DFT results

According to r²SCAN+rVV10, PdBiSb (#11) has a CIELAB lightness L* of 83, an a* value of -1, a CIE 1976 b* coordinate of 1 and a chroma C* of 1. At the r2SCAN level, Fe$_{13}$Ti$_{7}$O$_{30}$ (#1) shows a highest magnetic moment on any atom of 3.71 μ_B, a J$_{s}$ of 0.00 T and an energy advantage of parallel spin alignment over the best alternative arrangement of -75 meV per magnetic atom. According to r²SCAN+rVV10, Rb$_{3}$K$_{2}$AuBi$_{2}$ (#166) has a c$_{v}$ at 298 K of 0.208 J g⁻¹ K⁻¹. At the r2SCAN level, the (100) facet of Ca$_{2}$Pt$_{2}$Ga$_{3}$Sn (#8) (top layer Ca, then Sn and, on the other side, top layer Ca, then Ga) shows a mean E$_{surf}$ of 0.82 J/m^2 and a tensile surface stress averaged over both faces and all in-plane directions of 0.5 N/m. According to r2SCAN, CsRb$_{3}$Cu$_{2}$O$_{4}$ (#38) has a lowest zone-center optical phonon frequency (negative if imaginary) of 38.19 cm^-1. According to LDA, Cl substituting for Te (site 1 of 7) in TiMo3STe7 (Pm) (1 in 14) has an electronic density of states near the Fermi level (within about 0.4 eV) of 0.496 states/eV per atom. At the r²SCAN+rVV10 level, a magnesium(0001) coating on strontium hafnate (001) (orthorhombic perovskite type) shows a metal–substrate distance of 1.66 angstrom. According to PET-OMat-S (machine-learned potential), Sr$_{2}$Rh$_{2}$Co (#71) has a mean atomic volume of 22.2 Å3/atom. At the HSE06 level, Mg$_{3}$Zn$_{3}$S$_{5}$Se (#8) shows a calculated widest gap in the density of states around E$_{F}$ of 3.623 eV and a calculated energy gap between occupied and unoccupied states of 3.623 eV. According to HSE06, C$_{6}$H$_{4}$BrNO$_{2}$Pb (#15) has a calculated minimum direct band gap of 3.78 eV, a calculated E$_{g}$^SOC of 3.67 eV and a calculated direct band gap with SOC of 3.71 eV. At the r²SCAN+U shifted to the HSE06 gap level, MgFe$_{2}$PaO$_{6}$ (#146) shows a calculated excess of the optical onset over the energy gap of 1.24 eV, an energy at which direct absorption first reaches 10 per micrometre of 3.14 eV, an α at 589 nm (direct transitions only) of 0.00 per μm and an ideal solar cell efficiency η (thickness L = 0.5 μm, direct absorption) of 1.4 %. According to r2SCAN, Ti$_{3}$Zn$_{2}$Ga$_{4}$ (#12) has a bare Drude plasma energy of 3.07 eV, a smallest principal Drude plasma energy ħω_p of 1.85 eV, a ħω of the lowest plasmon of 15.47 eV, a solar absorptivity of the opaque material of 49 %, a daylight transmittance of a 10 nm film of 30 % and a spectral width of the indefinite-permittivity range of 0.00 eV. According to r2SCAN, Ba$_{2}$MoO$_{5}$ (#1) has a distance to the convex hull of 77 meV per atom, a crystal binding energy relative to isolated atoms of 5.73 eV per atom and a ρ of 4.81 g/cm3. At the r2SCAN level, AgCdGaF$_{6}$ (#163) shows an average QTAIM charge of Ag of 0.83 e, an average QTAIM charge of Cd of 1.52 e, an average QTAIM charge of Ga of 2.19 e and an average QTAIM charge of F of -0.76 e. According to r²SCAN with spin–orbit coupling, electrons in CuAu-ordered GaAlAs2 (P-4m2) has a thermoelectric power at 900 K and a carrier density of 1e+18 cm⁻³ of -542 μV K⁻¹, a thermoelectric power at 900 K and a carrier density of 1e+19 cm⁻³ of -349 μV K⁻¹, a thermoelectric power at 900 K and a carrier density of 1e+20 cm⁻³ of -191 μV K⁻¹ and a thermoelectric power at 900 K and a carrier density of 1e+21 cm⁻³ of -103 μV K⁻¹. At the r²SCAN+U level, Ra$_{2}$MnThO$_{6}$ (#225) shows a distance to the convex hull of 40 meV per atom, a ρ of 9.08 g/cm3 and a SOC-corrected formation energy of -3.040 eV per atom. At the r2SCAN level, Ca$_{2}$Pd$_{3}$AgGe$_{4}$ (#115) shows a mean Ca Bader volume of 14.2 Å³, a mean Pd Bader volume of 21.9 Å³, a mean Ag Bader volume of 20.3 Å³ and a mean Ge Bader volume of 19.4 Å³. According to r²SCAN+rVV10, La$_{4}$Sb$_{2}$N (#139) has a real dielectric function ε$_{1}$(633 nm) of 6.1 and an imaginary permittivity ε″ at 633 nm of 7.3. At the r²SCAN with spin–orbit coupling level, Na$_{2}$CaMgF$_{6}$ (#14) shows a valence-band spin-splitting energy of 0.00 meV, a valence-band spin-splitting strength α$_{v}$ of 0.00 eV Å, a conduction-band spin splitting Δ$_{c}$ of 0.00 meV and a CB spin-splitting coefficient α of 0.00 eV Å. At the r²SCAN+rVV10 level, BaAu$_{2}$F$_{12}$ (#1) shows an exfoliation energy per unit area of 10.8 meV Å⁻², an E$_{exfol}$/atom of 17 meV per atom and a depth of the monolayer valence band maximum below the vacuum level of 10.52 eV. At the r2SCAN level, a neutral O monovacancy in BaTa$_{6}$O$_{16}$ (#38) (4d position, fractional coordinates 0, 0.19, 0.58, O-rich chemical potential) shows a formation energy without structural relaxation of 7.01 eV and a Δμ$_{tot}$ of 0.0 μ_B. According to HSE06, Na2MgCdCl6 (R3) has a calculated minimum direct band gap of 5.25 eV and a calculated E$_{g}$^SOC of 5.16 eV. According to r2SCAN, La$_{5}$Pt$_{3}$ (#193) has an ω$_{p}$ of 2.44 eV, a Fermi-surface rms average of v$_{F}$ of 2.65 ×10⁵ m/s, a ρ$_{0λ}$ product of 24.0 ×10⁻¹⁶ Ω m², a lowest Drude plasma frequency of 2.35 eV, a largest principal plasma frequency of 2.61 eV and a ρλ product along the best axis of 18.8 ×10⁻¹⁶ Ω m². At the r2SCAN level, Sc$_{3}$CoRh$_{2}$ (#123) shows a reflectance dip wavelength of 430 nm and a dip reflectance of 38 %.